First-principles data

At the r²SCAN+U level, Sr₂FeAuO₆ (C2/m, monoclinic) shows an energy above hull (E_hull) of 73 meV atom⁻¹, a density of 7.06 g/cm3 and an E_form (SOC) of -1.861 eV per atom. According to r²SCAN+rVV10, C₁₀H₁₀N₂O₂S (Cc, monoclinic) has an energy above hull (E_hull) of 210 meV atom⁻¹, an atomization energy per atom of 4.93 eV per atom and a density of 1.48 g/cm3. At the DFT-r2SCAN level, Ag₂B₂SeS₃ (C2, monoclinic) shows an energy above hull (E_hull) of 83 meV atom⁻¹, an atomization energy per atom of 3.97 eV per atom and a density of 5.10 g/cm3. According to DFT-r2SCAN, FrY(SeO₄)₂ (P3̄, trigonal) has an energy above hull (E_hull) of 0.0 meV atom⁻¹, a density of 4.18 g/cm3 and an E_form (SOC) of -1.691 eV per atom. At the r²SCAN+U level, K₂BaNpO₅ (Immm, orthorhombic) shows an energy above hull (E_hull) of 13 meV atom⁻¹ and a density of 5.40 g/cm3. According to DFT-r2SCAN, Fr₂KZrOF₅ (I4mm, tetragonal) has an energy above hull (E_hull) of 0.0 meV atom⁻¹, a density of 5.53 g/cm3 and an E_form (SOC) of -3.354 eV per atom. At the DFT-r2SCAN level, La₃InCrS₇ (P1, triclinic) shows an energy above hull (E_hull) of 28 meV atom⁻¹, an atomization energy per atom of 5.09 eV per atom and a density of 4.69 g/cm3. According to r²SCAN+U, Cs2Pu3RuO12 (P-1) has an energy above hull (E_hull) of 100 meV atom⁻¹ and a density of 6.61 g/cm3. At the DFT-r2SCAN level, AuO (I4₁/a, tetragonal) shows an energy above hull (E_hull) of 39 meV atom⁻¹, an atomization energy per atom of 3.21 eV per atom, a density of 12.39 g/cm3 and an E_form (SOC) of -0.089 eV per atom. At the r²SCAN+rVV10 level, Ba₄Pd (C2/c, monoclinic) shows an energy above hull (E_hull) of 0.0 meV atom⁻¹, an atomization energy per atom of 2.93 eV per atom and a density of 4.07 g/cm3. At the DFT-r2SCAN level, YSe2 (P21/c) shows an energy above hull (E_hull) of 23 meV atom⁻¹, an atomization energy per atom of 4.87 eV per atom and a density of 5.87 g/cm3. According to DFT-r2SCAN, BiMgIrO₆ (P3̄1c, trigonal) has an energy above hull (E_hull) of 67 meV atom⁻¹, an atomization energy per atom of 4.44 eV per atom, a density of 8.03 g/cm3 and an E_form (SOC) of -1.264 eV per atom. According to r²SCAN+rVV10, C24H23NO5S (P1) has an energy above hull (E_hull) of 185 meV atom⁻¹, an atomization energy per atom of 5.04 eV per atom and a density of 1.39 g/cm3. According to r²SCAN+rVV10, Rb₂La₂US₆ (C2/m, monoclinic) has an energy above hull (E_hull) of 46 meV atom⁻¹, an atomization energy per atom of 5.20 eV per atom, a density of 4.14 g/cm3 and an E_form (SOC) of -2.062 eV per atom. According to DFT-r2SCAN, Gd2CuO4 (Cmce) has an energy above hull (E_hull) of 0.0 meV atom⁻¹, an atomization energy per atom of 6.21 eV per atom and a density of 8.14 g/cm3. At the r²SCAN+rVV10 level, CH₃CsN₂O (P2₁2₁2₁, orthorhombic) shows an energy above hull (E_hull) of 4 meV atom⁻¹, an atomization energy per atom of 4.24 eV per atom and a density of 3.16 g/cm3. According to r²SCAN+rVV10, NbAt₄ (C2/m, monoclinic) (remark: One compound that might be among its lowest competing phases, Nb6At11 (structure by analogy, space group Pccn, with 68 atoms in its primitive cell), went uncalculated, so the energy above the hull may be too low) has an energy above hull (E_hull) of 0.0 meV atom⁻¹. According to DFT-r2SCAN, LaZnAsO (R3̄m, rhombohedral) has an energy above hull (E_hull) of 27 meV atom⁻¹, an atomization energy per atom of 4.84 eV per atom and a density of 6.29 g/cm3. According to r²SCAN+U, VWO₄ (P1̄, triclinic) has an energy above hull (E_hull) of 35 meV atom⁻¹ and a density of 7.61 g/cm3. At the DFT-r2SCAN level, InAsF₆ (R3̄, rhombohedral) shows an energy above hull (E_hull) of 279 meV atom⁻¹, an atomization energy per atom of 3.58 eV per atom and a density of 4.17 g/cm3. At the r²SCAN+rVV10 level, copper selenite (CuSeO₃) (C2/m, monoclinic) shows an energy above hull (E_hull) of 36 meV atom⁻¹, an atomization energy per atom of 3.87 eV per atom and a density of 4.73 g/cm3. According to r²SCAN+rVV10, Rb2Li3Br5 (C2/m) has an energy above hull (E_hull) of 1 meV atom⁻¹, an atomization energy per atom of 3.23 eV per atom and a density of 3.50 g/cm3. At the r²SCAN+rVV10 level, orthorhombic CsAgCl₂ shows an energy above hull (E_hull) of 0.0 meV atom⁻¹, an atomization energy per atom of 3.16 eV per atom and a density of 4.47 g/cm3. At the r²SCAN+rVV10 level, Ca₂CeBr₆ (C2/m, monoclinic) shows an energy above hull (E_hull) of 46 meV atom⁻¹, an atomization energy per atom of 4.11 eV per atom and a density of 3.89 g/cm3. According to r²SCAN+rVV10, sodium hexachlorohafnate (Na₂HfCl₆) (R3̄, rhombohedral) has an energy above hull (E_hull) of 8 meV atom⁻¹, an atomization energy per atom of 4.06 eV per atom, a density of 3.19 g/cm3 and an E_form (SOC) of -2.187 eV per atom. Experiment gives Na2HfCl6 (phase not stated) a formation enthalpy of -1857 kJ/mol (298 K). According to DFT-r2SCAN, LiSr₃RuO₆ (R3̄c, rhombohedral) has an energy above hull (E_hull) of 0.0 meV atom⁻¹, an atomization energy per atom of 5.22 eV per atom and a density of 5.21 g/cm3. According to r²SCAN+rVV10, SiCl3F (Pnma) has an energy above hull (E_hull) of 17 meV atom⁻¹, an atomization energy per atom of 3.89 eV per atom and a density of 1.95 g/cm3. At the r²SCAN+U level, La2CoCrO6 (R-3) shows an energy above hull (E_hull) of 0.0 meV atom⁻¹ and a density of 7.04 g/cm3. According to DFT-r2SCAN, EuZn₂PN₄ (I4̄2m, tetragonal) has an energy above hull (E_hull) of 0.0 meV atom⁻¹, an atomization energy per atom of 4.18 eV per atom and a density of 6.62 g/cm3. According to DFT-r2SCAN, KLi6SbO6 (R-3m) has an energy above hull (E_hull) of 0.0 meV atom⁻¹, an atomization energy per atom of 4.16 eV per atom, a density of 3.55 g/cm3 and an E_form (SOC) of -2.017 eV per atom. At the r²SCAN+rVV10 level, MgBr₂·2H₂O (C2/m, monoclinic) shows an energy above hull (E_hull) of 0.0 meV atom⁻¹, an atomization energy per atom of 3.54 eV per atom and a density of 2.91 g/cm3. At the r²SCAN+rVV10 level, InNbOCl₄ (C2, monoclinic) shows an energy above hull (E_hull) of 66 meV atom⁻¹, an atomization energy per atom of 4.23 eV per atom and a density of 3.67 g/cm3.